First-principles data

crystal; symmetry; theory; remark; result
α-MnSe; Fm-3m; DFT (PBEsol); not the ground state; total magnetic moment 4.31 μB/formula unit
Sr₂ScCrAsO₃; P4/nmm; DFT (r2SCAN); -; total spin moment per formula unit 0.00 μB
CaCu₂F₆; I4/mmm; r2SCAN+U; -; magnetic moment per formula unit 0.00 μB
BaNiScSe₃; P-1; r2SCAN+rVV10; -; net magnetic moment 0.00 μB/formula unit
Th₃In; Pm-3m; DFT (r2SCAN); -; net magnetic moment 0.00 μB per formula unit
ZnSnBi2; I-42d; r2SCAN+rVV10; -; net moment per formula unit 0.00 μB
FeNi₂F₉; P-3m1; PBE+U; -; magnetic moment 0.00 μB/formula unit
ScTi₂Ru₄Bi; I4/mmm; DFT (PBEsol); -; magnetic moment per formula unit 0.00 μB
VAg₂As₂; P-4m2; r2SCAN+rVV10; the magnetic order is undecided; net moment 1.01 μB/formula unit
LuCoGeSi; Cmcm; DFT (r2SCAN); -; M_tot 0.00 μB per formula unit
Th₅AsP₃; Cm; hybrid DFT (HSE06); -; total spin moment per formula unit 0.00 μB
Zr₂FeGaC; P4/mmm; optB86b-vdW; not the ground state; magnetic moment 1.86 μB/formula unit
CsCdInS₃; Cmcm; vdW-DF3-opt2; -; magnetic moment per formula unit 0.00 μB
bennesherite (Ba₂FeSi₂O₇); -; DFT (r2SCAN); -; total magnetic moment per formula unit 0.00 μB
ScIn5S4; Pnnm; r2SCAN+rVV10; -; total magnetic moment per formula unit 0.00 μB
Hf₂Mn₅B₄; Fmmm; DFT (r2SCAN); -; magnetic moment 0.00 μB per formula unit